First-principles data

HfZnGa (No. 12) / r²SCAN / ⟨ε_2^inter⟩ (800–2500 nm) 26
YScSn₂ (No. 26) / r²SCAN / ⟨ε_2^inter⟩ (800–2500 nm) 22
SrPtGe (No. 109) / r²SCAN / ⟨ε_2^inter⟩ (800–2500 nm) 40
Zn2Ga3Al6 (R-3m) / r²SCAN / ⟨ε_2^inter⟩ (800–2500 nm) 84
TaCoSi (No. 62) / r²SCAN / ⟨ε_2^inter⟩ (800–2500 nm) 33
Zr₅TiRh₆ (No. 12) / r²SCAN / ⟨ε_2^inter⟩ (800–2500 nm) 35
Sc₃TiP₄ (No. 65) / r²SCAN / ⟨ε_2^inter⟩ (800–2500 nm) 11
Sc₄Ir₅Zn (No. 123) / r²SCAN / ⟨ε_2^inter⟩ (800–2500 nm) 43
PdIrTe3 (Cmc21) / r²SCAN / ⟨ε_2^inter⟩ (800–2500 nm) 30
Hf6ZnGa2 (P-62m) / r²SCAN / ⟨ε_2^inter⟩ (800–2500 nm) 21
Ti₂PtCuGa₂ (No. 187) / r²SCAN / ⟨ε_2^inter⟩ (800–2500 nm) 25
Fe₅Pd (No. 65) / r²SCAN / ⟨ε_2^inter⟩ (800–2500 nm) 26
RuSn₄ (No. 139) / r²SCAN / ⟨ε_2^inter⟩ (800–2500 nm) 26
NdMo6S8 (R-3) / r²SCAN / ⟨ε_2^inter⟩ (800–2500 nm) 3.1
Hf₂Ta₂AlC₃ (No. 194) / r²SCAN / ⟨ε_2^inter⟩ (800–2500 nm) 18
Pt₂HfGe (No. 63) / r²SCAN / ⟨ε_2^inter⟩ (800–2500 nm) 14
BaRh₂Cu (No. 166) / r²SCAN / ⟨ε_2^inter⟩ (800–2500 nm) 34
Sc₃Hf₃NbN₈ (No. 166) / r²SCAN / ⟨ε_2^inter⟩ (800–2500 nm) 3.7
Mg₂Pd₄Cu₃ (No. 12) / r²SCAN / ⟨ε_2^inter⟩ (800–2500 nm) 27
Cu2TiSn (Pmmn) / r²SCAN / ⟨ε_2^inter⟩ (800–2500 nm) 32
Ba2PtZn3Ge4 (P-4m2) / r²SCAN / ⟨ε_2^inter⟩ (800–2500 nm) 37
MnRhIr2 (I4/mmm) / r²SCAN / ⟨ε_2^inter⟩ (800–2500 nm) 65
NiRhAs (Pnma) / r²SCAN / ⟨ε_2^inter⟩ (800–2500 nm) 30
ScPd₈Sn₂ (No. 71) / r²SCAN / ⟨ε_2^inter⟩ (800–2500 nm) 30